When CoPt3 (I4/mmm) is calculated with EAM (force field), the unit-cell volume is 111.5 Å³ and the number of formula units Z is 2.

When Cs2LiBiF6 (Fm-3m) is calculated with r²SCAN, the unit-cell volume is 705.2 Å³ and the number of atoms in the cell is 40.

We ran r²SCAN on the Sc-Pd-Pt compound Sc4Pd2Pt (R-3m) and found that its unit-cell volume (hexagonal axes, Z = 3) is 412.9 Å³.

We ran r2SCAN+rVV10 on Rb2AcBiSe4 (P2/m) and found that its unit-cell volume (8 atoms) is 270.4 Å³.

We ran GGA-PBEsol on HgNa2SSe3Si (Cm) and found that its unit-cell volume (16 atoms) is 394.8 Å³.

We ran r2SCAN+U on strontium iron tin oxide (Sr2FeSnO6) (Fm-3m) and found that its unit-cell volume (Z = 4) is 497.6 Å³.

When the Mn-Fe-Ni compound MnFeNi (I4mm) is calculated with MACE-MPA-0 (machine-learned potential), the unit-cell volume is 68.43 Å³ and the number of formula units Z is 2.

We ran LDA on the Co-Al-Ga compound Co2AlGa (Fm-3m) and found that its unit-cell volume is 177.9 Å³, its number of formula units Z is 4 and its volume per atom is 11.12 Å³.

When the Ti-Mo-Cu compound Ti6MoCu (I4/mmm) is calculated with GGA-PBEsol (remark: doubtful: it relaxed to a cell whose proportions differ from the given one's by over 8%), the unit-cell volume (Z = 2) is 249.2 Å³.

We ran PET-OMat-S+D3(BJ) (machine-learned potential) on sodium cadmium chloride (Na2CdCl4) (Cmmm) and found that its unit-cell volume (14 atoms) is 342.0 Å³.

We ran r²SCAN on silver scandium aluminum selenide (AgSc4AlSe8) (P-42m) and found that its unit-cell volume is 405.7 Å³ and its number of formula units Z is 1.

When zirconium vanadium oxide (ZrV3O8) (C2/m) is calculated with GGA-PBEsol, the unit-cell volume (24 atoms) is 249.8 Å³.

When lanthanum silver carbide (LaAgC) (P4/nmm) is calculated with GGA-PBEsol, the unit-cell volume is 126.1 Å³ and the number of atoms in the cell is 6.

We ran HSE06 on chalcopyrite-type zinc tin antimonide and found that its unit-cell volume (16 atoms) is 507.4 Å³ and its volume per atom is 31.71 Å³.

When CN3Ta4 (Pm) is calculated with TM, the unit-cell volume is 94.52 Å³ and the number of atoms in the cell is 8.

We ran MACE-MPA-0 (machine-learned potential) on BaGe2RhSi (Fmm2) and found that its unit-cell volume is 419.1 Å³ and its number of atoms in the cell is 20.

When BaSrTi2O6 (Fm-3m) is calculated with GGA-PBEsol, the unit-cell volume (40 atoms) is 488.4 Å³ and the volume per atom is 12.21 Å³.

We ran r2SCAN+SOC on the Mg-Zn compound MgZn8 (I4/mmm) and found that its unit-cell volume (Z = 2) is 267.9 Å³.

We ran GGA-PBE on niobium vanadium boride (NbV2B6) (R-3m) and found that its unit-cell volume (hexagonal axes) is 226.6 Å³ and its number of atoms in the cell is 27.

We ran GGA-PBEsol on tetragonal germanium dioxide and found that its unit-cell volume is 56.56 Å³, its number of formula units Z is 2 and its volume per atom is 9.426 Å³.

We ran r²SCAN on magnesium manganese gallium nitride (Mg2MnGaN4) (Pmn21) and found that its unit-cell volume is 186.7 Å³ and its number of atoms in the cell is 16.

When TeP2O6F2 (P-3) is calculated with SevenNet-l3i5+D3(BJ) (machine-learned potential), the unit-cell volume is 158.1 Å³, the number of formula units Z is 1 and the volume per atom is 14.37 Å³.

When ScNb4Se8 (P63/mmc) is calculated with r2SCAN+rVV10, the unit-cell volume is 560.3 Å³ and the number of formula units Z is 2.

We ran LDA on the Ag-Ni-Ga compound AgNi2Ga (P4/mmm) and found that its unit-cell volume is 48.95 Å³ and its number of formula units Z is 1.

We ran r2SCAN+rVV10 on monazite-type lanthanum arsenate (P21/c) and found that its unit-cell volume (Z = 4) is 329.3 Å³.

When the Pt-Ag compound Pt3Ag (Cmmm) is calculated with EAM (force field), the unit-cell volume (Z = 2) is 120.4 Å³.

When lithium aluminum boride (LiAl2B6) (P6/mmm) is calculated with GGA-PBE, the unit-cell volume (9 atoms) is 77.94 Å³.

When TiO2 (titanium dioxide) (Pnma) is calculated with SevenNet-l3i5 (machine-learned potential), the unit-cell volume (12 atoms) is 205.6 Å³.

When Na3TbICl5 (P3c1) is calculated with r2SCAN+rVV10, the unit-cell volume (Z = 6) is 1618 Å³.

We ran LDA on the Ta-Pt-In compound TaPtIn (F-43m) and found that its unit-cell volume (12 atoms) is 231.4 Å³.

When AlP5Si2 (Cm) is calculated with r²SCAN, the unit-cell volume is 541.4 Å³ and the number of formula units Z is 4.

We ran r²SCAN on ordered Ta0.5Nb0.5Au (Pmma) and found that its unit-cell volume is 141.2 Å³ and its number of atoms in the cell is 8.